First-principles data

DFT-r2SCAN predicts that Nb₃Ir₂Pd (space group #123) has a per-atom electron population of the occupied Nb(4d) states of 4.2, a Nb 4d-band center vs. E_F (occupied states) of -2.54 eV, a per-atom electron population of the occupied Ir(5d) states of 7.8, an Ir 5d-band center vs. E_F (occupied states) of -3.28 eV, a per-atom electron population of the occupied Pd(4d) states of 9.2 and a Pd 4d-band center vs. E_F (occupied states) of -3.68 eV.

r2SCAN+rVV10 predicts that C₃₂H₂₂F₁₀N₂O₆ (space group #2) has a per-atom electron population of the occupied C(2p) states of 2.5, a VBM-referenced center of mass of the occupied C 2p partial DOS of -5.06 eV, a per-atom electron population of the occupied H(1s) states of 0.6, a VBM-referenced center of mass of the occupied H 1s partial DOS of -5.13 eV, a per-atom electron population of the occupied O(2p) states of 4.6 and a VBM-referenced center of mass of the occupied O 2p partial DOS of -4.08 eV.

r2SCAN+rVV10 predicts that C₂H₆O₂S (space group #63) has a per-atom electron population of the occupied C(2p) states of 3.4, a VBM-referenced center of mass of the occupied C 2p partial DOS of -3.87 eV, a per-atom electron population of the occupied H(1s) states of 0.6, a VBM-referenced center of mass of the occupied H 1s partial DOS of -4.36 eV, a per-atom electron population of the occupied O(2p) states of 4.8 and a VBM-referenced center of mass of the occupied O 2p partial DOS of -2.03 eV.

r2SCAN+U gives TlFeCr2O8 (space group C2/m) a per-atom electron population of the occupied Cr(3d) states of 3.9, a VBM-referenced center of mass of the occupied Cr 3d partial DOS of -3.71 eV, a per-atom electron population of the occupied O(2p) states of 4.7 and a VBM-referenced center of mass of the occupied O 2p partial DOS of -2.30 eV.

DFT-r2SCAN gives Sc6AlSi2 (space group Immm) a per-atom electron population of the occupied Sc(3d) states of 1.8, a Sc 3d-band center vs. E_F (occupied states) of -1.38 eV, a per-atom electron population of the occupied Al(3p) states of 2.8, an Al 3p-band center vs. E_F (occupied states) of -1.95 eV, a per-atom electron population of the occupied Si(3p) states of 3.3 and a Si 3p-band center vs. E_F (occupied states) of -2.85 eV.

r2SCAN+rVV10 predicts that Rb₃Nd₂PmS₆ (space group #12) has a per-atom electron population of the occupied Rb(4p) states of 6.0, a VBM-referenced center of mass of the occupied Rb 4p partial DOS of -9.94 eV, a per-atom electron population of the occupied Nd(5d) states of 1.8, a per-atom electron population of the occupied Pm(5d) states of 1.8, a per-atom electron population of the occupied S(3p) states of 4.9 and a VBM-referenced center of mass of the occupied S 3p partial DOS of -1.22 eV.

DFT-r2SCAN predicts that SrCa₂Sc₆O₁₂ (space group #147) has a per-atom electron population of the occupied Sc(3d) states of 1.2, a VBM-referenced center of mass of the occupied Sc 3d partial DOS of -2.25 eV, a per-atom electron population of the occupied O(2p) states of 5.1 and a VBM-referenced center of mass of the occupied O 2p partial DOS of -1.71 eV.

r2SCAN+U+rVV10 predicts that CaCo₄(TeO₃)₄Cl₂ (space group #15) has a per-atom electron population of the occupied Co(3d) states of 7.2, a VBM-referenced center of mass of the occupied Co 3d partial DOS of -2.62 eV, a per-atom electron population of the occupied Te(5s) states of 1.3, a VBM-referenced center of mass of the occupied Te 5s partial DOS of -8.78 eV, a per-atom electron population of the occupied Te(5p) states of 1.9 and a VBM-referenced center of mass of the occupied Te 5p partial DOS of -4.69 eV.

DFT-r2SCAN gives Ni₁₂InSb₃ (space group #123) a per-atom electron population of the occupied Sb(5s) states of 1.6, a Sb 5s-band center vs. E_F (occupied states) of -11.09 eV, a per-atom electron population of the occupied Sb(5p) states of 3.5 and a Sb 5p-band center vs. E_F (occupied states) of -5.53 eV.

DFT-r2SCAN predicts that MgPdGa (space group P-6m2) has a per-atom electron population of the occupied Pd(4d) states of 9.4, a Pd 4d-band center vs. E_F (occupied states) of -3.54 eV, a per-atom electron population of the occupied Ga(4s) states of 1.4, a Ga 4s-band center vs. E_F (occupied states) of -6.60 eV, a per-atom electron population of the occupied Ga(4p) states of 2.7 and a Ga 4p-band center vs. E_F (occupied states) of -3.35 eV.

r2SCAN+rVV10 predicts that C₂₈H₃₂MnN₁₀O₈ (space group #2) has a per-atom electron population of the occupied Mn(3d) states of 5.2, a VBM-referenced center of mass of the occupied Mn 3d partial DOS of -1.90 eV, a per-atom electron population of the occupied C(2p) states of 2.8, a VBM-referenced center of mass of the occupied C 2p partial DOS of -6.39 eV, a per-atom electron population of the occupied O(2p) states of 4.5 and a VBM-referenced center of mass of the occupied O 2p partial DOS of -5.16 eV.

r2SCAN+rVV10 gives BaCaCuTe3 (space group Cmcm) a per-atom electron population of the occupied Ba(5p) states of 6.0, a Ba 5p-band center vs. E_F (occupied states) of -13.04 eV, a per-atom electron population of the occupied Cu(3d) states of 9.8, a Cu 3d-band center vs. E_F (occupied states) of -2.26 eV, a per-atom electron population of the occupied Te(5s) states of 1.9 and a Te 5s-band center vs. E_F (occupied states) of -10.34 eV.

DFT-r2SCAN predicts that Fe₆GaSi (space group #123) has a per-atom electron population of the occupied Si(3p) states of 3.2 and a Si 3p-band center vs. E_F (occupied states) of -4.81 eV.

DFT-r2SCAN predicts that Mg₂Ni₃Cu (space group #166) has a per-atom electron population of the occupied Ni(3d) states of 9.0, a Ni 3d-band center vs. E_F (occupied states) of -1.70 eV, a per-atom electron population of the occupied Cu(3d) states of 9.8 and a Cu 3d-band center vs. E_F (occupied states) of -3.34 eV.

DFT-r2SCAN gives Pt₄Ag (space group #71) a per-atom electron population of the occupied Pt(5d) states of 9.0, a Pt 5d-band center vs. E_F (occupied states) of -3.12 eV, a per-atom electron population of the occupied Ag(4d) states of 9.8 and an Ag 4d-band center vs. E_F (occupied states) of -4.43 eV.

r2SCAN+rVV10 gives La₆CoCl₁₁ (space group #86) a per-atom electron population of the occupied Cl(3p) states of 5.4 and a VBM-referenced center of mass of the occupied Cl 3p partial DOS of -5.31 eV.

DFT-r2SCAN predicts that TlSc₂IO₈ (space group #65) has a per-atom electron population of the occupied Tl(6s) states of 0.8, a VBM-referenced center of mass of the occupied Tl 6s partial DOS of -5.38 eV, a per-atom electron population of the occupied Tl(6p) states of 0.7, a VBM-referenced center of mass of the occupied Tl 6p partial DOS of -3.22 eV, a per-atom electron population of the occupied Sc(3d) states of 1.1 and a VBM-referenced center of mass of the occupied Sc 3d partial DOS of -2.81 eV.

r2SCAN+rVV10 predicts that Ba₂RuIrSi₂ (space group #115) has a per-atom electron population of the occupied Ba(5p) states of 6.0, a Ba 5p-band center vs. E_F (occupied states) of -13.91 eV, a per-atom electron population of the occupied Ru(4d) states of 7.7, a Ru 4d-band center vs. E_F (occupied states) of -2.39 eV, a per-atom electron population of the occupied Ir(5d) states of 8.2 and an Ir 5d-band center vs. E_F (occupied states) of -3.24 eV.

DFT-r2SCAN gives Ca₃PtZn₈ (space group #166) a per-atom electron population of the occupied Pt(5d) states of 9.4, a Pt 5d-band center vs. E_F (occupied states) of -3.36 eV, a per-atom electron population of the occupied Zn(3d) states of 10 and a Zn 3d-band center vs. E_F (occupied states) of -7.50 eV.

DFT-r2SCAN gives RuPdIn₂ (space group #123) a per-atom electron population of the occupied Ru(4d) states of 7.6, a Ru 4d-band center vs. E_F (occupied states) of -1.91 eV, a per-atom electron population of the occupied Pd(4d) states of 9.4, a Pd 4d-band center vs. E_F (occupied states) of -3.46 eV, a per-atom electron population of the occupied In(5s) states of 0.9 and an In 5s-band center vs. E_F (occupied states) of -6.85 eV.

DFT-r2SCAN gives CaAl (space group #63) a per-atom electron population of the occupied Al(3p) states of 2.9 and an Al 3p-band center vs. E_F (occupied states) of -2.08 eV.

r2SCAN+rVV10 gives C₃H₁₁N₁₁O₃ (space group #2) a per-atom electron population of the occupied C(2p) states of 2.2, a VBM-referenced center of mass of the occupied C 2p partial DOS of -5.81 eV, a per-atom electron population of the occupied H(1s) states of 0.5, a VBM-referenced center of mass of the occupied H 1s partial DOS of -6.58 eV, a per-atom electron population of the occupied O(2p) states of 4.3 and a VBM-referenced center of mass of the occupied O 2p partial DOS of -3.54 eV.

DFT-r2SCAN predicts that AgIn₅O₈ (space group #216) has a per-atom electron population of the occupied O(2p) states of 4.9 and an O 2p-band center vs. E_F (occupied states) of -3.60 eV.

DFT-r2SCAN gives PtIn₆Ge₂ (space group #189) a per-atom electron population of the occupied Pt(5d) states of 9.0, a Pt 5d-band center vs. E_F (occupied states) of -3.74 eV, a per-atom electron population of the occupied In(5s) states of 1.2, an In 5s-band center vs. E_F (occupied states) of -4.93 eV, a per-atom electron population of the occupied In(5p) states of 1.7 and an In 5p-band center vs. E_F (occupied states) of -4.26 eV.

DFT-r2SCAN predicts that Ni₅SnS (space group #123) has a per-atom electron population of the occupied Ni(3d) states of 8.9, a Ni 3d-band center vs. E_F (occupied states) of -2.17 eV, a per-atom electron population of the occupied Sn(5s) states of 1.4, a Sn 5s-band center vs. E_F (occupied states) of -9.13 eV, a per-atom electron population of the occupied Sn(5p) states of 3.1 and a Sn 5p-band center vs. E_F (occupied states) of -4.66 eV.

r2SCAN+rVV10 gives Zn(BF₄)₂ (space group #12) a per-atom electron population of the occupied Zn(3d) states of 10, a VBM-referenced center of mass of the occupied Zn 3d partial DOS of -2.62 eV, a per-atom electron population of the occupied B(2p) states of 0.8, a VBM-referenced center of mass of the occupied B 2p partial DOS of -4.53 eV, a per-atom electron population of the occupied F(2p) states of 5.5 and a VBM-referenced center of mass of the occupied F 2p partial DOS of -2.35 eV.

DFT-r2SCAN gives SrMgF₄ (space group #63) a per-atom electron population of the occupied F(2p) states of 5.8 and a VBM-referenced center of mass of the occupied F 2p partial DOS of -1.32 eV.

DFT-r2SCAN gives Ti2VSb (space group P42/mmc) a per-atom electron population of the occupied Ti(3d) states of 3.1, a Ti 3d-band center vs. E_F (occupied states) of -1.42 eV, a per-atom electron population of the occupied V(3d) states of 4.0, a V 3d-band center vs. E_F (occupied states) of -1.51 eV, a per-atom electron population of the occupied Sb(5s) states of 1.5 and a Sb 5s-band center vs. E_F (occupied states) of -10.77 eV.

DFT-r2SCAN predicts that MnIr₆In₅ (space group #65) has a per-atom electron population of the occupied In(5p) states of 2.2 and an In 5p-band center vs. E_F (occupied states) of -4.80 eV.

r2SCAN+rVV10 predicts that AuBi (space group #194) has a per-atom electron population of the occupied Au(5d) states of 9.6, an Au 5d-band center vs. E_F (occupied states) of -4.97 eV, a per-atom electron population of the occupied Bi(6s) states of 1.9, a Bi 6s-band center vs. E_F (occupied states) of -11.12 eV, a per-atom electron population of the occupied Bi(6p) states of 3.3 and a Bi 6p-band center vs. E_F (occupied states) of -3.36 eV.

DFT-r2SCAN gives CaIn₄Ga₂ (space group #65) a per-atom electron population of the occupied Ga(4p) states of 2.4 and a Ga 4p-band center vs. E_F (occupied states) of -3.15 eV.

DFT-r2SCAN predicts that Sc2HfTiN4 (space group P2/m) has a per-atom electron population of the occupied Sc(3d) states of 1.5, a Sc 3d-band center vs. E_F (occupied states) of -4.16 eV, a per-atom electron population of the occupied Hf(5d) states of 2.2, a Hf 5d-band center vs. E_F (occupied states) of -4.92 eV, a per-atom electron population of the occupied Ti(3d) states of 2.4 and a Ti 3d-band center vs. E_F (occupied states) of -3.71 eV.